disodium metasilicate [Cmc21] was studied in SCAN, where its unit cell volume (24 atoms) equals 301.0 Å³ and its volume per atom equals 12.54 Å³. TiTaMo4 [F-43m] was studied in SOGGA, where its unit-cell volume equals 395.1 Å³, its number of atoms in the cell equals 24 and its volume per atom equals 16.46 Å³. Within MACE-MPA-0 (machine-learned potential), pyrite-type ruthenium(IV) sulfide is found to have a volume of the conventional unit cell of 183.8 Å³, a number of atoms in the cell of 12 and a volume per atom of 15.32 Å³. Within DFT-LDA, HfTaNbCu [F-43m] is found to have a volume of the conventional unit cell (16 atoms) of 262.0 Å³. Within r2SCAN meta-GGA, Cd3Zr2O7 [Cmc21] is found to have a conventional cell volume of 628.3 Å³, a number of atoms in the cell of 48 and a volume per atom of 13.09 Å³. Within r2SCAN meta-GGA, HfCo4Zn [F-43m] (remark: doubtful) is found to have a conventional cell volume of 307.4 Å³, a number of atoms in the cell of 24 and a volume per atom of 12.81 Å³. CoNiAl4 [P4/mmm] was studied in r2SCAN meta-GGA, where its unit cell volume equals 89.10 Å³, its number of formula units Z equals 1 and its volume per atom equals 14.85 Å³. Ga5P4As [Imm2] was studied in DFT (PBE), where its cell volume equals 427.9 Å³ and its number of atoms in the cell equals 20. Within r2SCAN meta-GGA, Ag5Al3 [C2/m] is found to have a cell volume (16 atoms) of 263.5 Å³ and a volume per atom of 16.47 Å³. Mg2SnSiN4 [C2] was studied in DFT (PBE), where its unit cell volume equals 398.6 Å³, its number of formula units Z equals 4 and its volume per atom equals 12.46 Å³. Mn2IrCo2PdGa2 [P4mm] was studied in MACE-MPA-0 (machine-learned potential), where its cell volume V equals 106.7 Å³ and its number of formula units Z equals 1. Within DFT (PBE), Mg3Ti2B10 [P6/mmm] is found to have a unit cell volume (15 atoms) of 138.5 Å³. fcc gold was studied in r2SCAN+D3, where its volume of the conventional unit cell equals 68.88 Å³, its number of atoms in the cell equals 4 and its volume per atom equals 17.22 Å³. ZrFeSb [F-43m] was studied in r2SCAN meta-GGA, where its cell volume V (Z = 4) equals 235.3 Å³ and its volume per atom equals 19.61 Å³. Within r2SCAN meta-GGA, indium pyrosilicate [P21/c] is found to have a volume of the unit cell (22 atoms) of 261.3 Å³. (OF2)(SF6) [P1] was studied in r2SCAN+rVV10, where its conventional cell volume equals 126.5 Å³ and its number of atoms in the cell equals 10.